We ran r2SCAN on the platinum phosphide Pt$_{3}$P (I$\bar{4}$) and found that its unit cell volume is 491.0 Å³ and its number of formula units Z is 8.
We ran rev-vdW-DF2 on LaTe$_{2}$S (Cmcm) and found that its unit cell volume is 456.3 Å³ and its number of formula units Z is 4.
When chalcopyrite MgGeP$_{2}$ is calculated with r2SCAN, the unit cell volume (Z = 4) is 351.8 Å³.
When Hf2AgN (No. 194) is calculated with HSE12+SOC, the unit cell volume (8 atoms) is 129.5 Å³.
We ran r2SCAN+rVV10 on the zirconium nickel germanide ZrNiGe (P4/nmm) and found that its unit cell volume (Z = 2) is 93.85 Å³.
We ran PBEsol on Y$_{2}$GeSbS$_{2}$ (P$\bar{4}$m2) and found that its unit cell volume is 128.3 Å³ and its number of atoms in the cell is 6.
When WMn intermetallic (Cmmm) is calculated with vdW-DF-cx, the unit cell volume is 53.67 Å³ and the number of atoms in the cell is 4.
When IrPtCu intermetallic (P4/nmm) is calculated with optB88-vdW, the unit cell volume (Z = 2) is 84.88 Å³.
We ran SCAN on the rubidium cadmium mercury antimonide Rb$_{2}$CdHgSb$_{2}$ (P$\bar{6}$m2) and found that its unit cell volume (6 atoms) is 220.1 Å³.
We ran r2SCAN on the calcium scandium niobium oxide Ca$_{2}$ScNbO$_{6}$ (R3) and found that its unit cell volume (hexagonal axes) is 374.1 Å³ and its number of atoms in the cell is 30.
We ran r2SCAN on the magnesium ruthenium germanide MgRu$_{2}$Ge (Fm$\bar{3}$m) and found that its unit cell volume is 221.1 Å³, its number of atoms in the cell is 16 and its volume per atom is 13.82 Å³.
When RbPbIF2 (Cmcm) is calculated with r2SCAN, the unit cell volume (20 atoms) is 534.2 Å³.
When ZrZn$_{16}$Si$_{7}$O$_{32}$ (I$\bar{4}$) is calculated with r2SCANh, the unit cell volume (Z = 2) is 1288 Å³ and the volume per atom is 11.50 Å³.
When Ga$_{4}$Sb$_{3}$Bi (Pm) is calculated with PET-OMat-S+D3(BJ) (machine-learned potential), the unit cell volume (8 atoms) is 237.2 Å³.
We ran r2SCAN on BaB4O7 (Pnma) and found that its unit cell volume (Z = 4) is 426.7 Å³.
We ran PET-MAD-S 1.6 (machine-learned potential) on the tantalum niobium sulfide TaNbS$_{8}$ (P422) and found that its unit cell volume is 188.1 Å³ and its number of formula units Z is 1.
When the calcium bismuth telluride Ca$_{4}$Bi$_{2}$Te (I$\bar{4}$2d) is calculated with r2SCAN+rVV10, the unit cell volume is 871.4 Å³ and the number of formula units Z is 4.
When LuPtSn$_{2}$ intermetallic (P4/mmm) is calculated with PBE, the unit cell volume (Z = 1) is 87.88 Å³ and the volume per atom is 21.97 Å³.
When Sc2SnTe (C2/m) is calculated with r2SCAN, the unit cell volume (8 atoms) is 206.4 Å³ and the volume per atom is 25.80 Å³.
We ran r2SCAN on Zn2GaAlTe4 (Ama2) and found that its unit cell volume is 970.9 Å³, its number of atoms in the cell is 32 and its volume per atom is 30.34 Å³.
We ran r2SCAN+rVV10 on Na4CdO3 (I-4m2) and found that its unit cell volume (16 atoms) is 230.2 Å³ and its volume per atom is 14.39 Å³.
We ran r2SCAN on the sodium tungsten oxide Na$_{2}$WO$_{4}$ (Fddd) and found that its unit cell volume is 845.0 Å³ and its number of formula units Z is 8.
When α-Rh$_{2}$O$_{3}$ is calculated with revPBE, the unit cell volume (hexagonal axes) is 331.2 Å³ and the number of atoms in the cell is 30.
When Sc$_{5}$Sb$_{4}$Te (I4/m) is calculated with r2SCAN, the unit cell volume (20 atoms) is 510.7 Å³.